DFT results

1. rubidium calcium lanthanum bromide (RbCaLaBr$_6$) (#163), Ca–La antisite pair, charge: 0: r2SCAN+rVV10 energy to exchange two nearby atoms 0.33 eV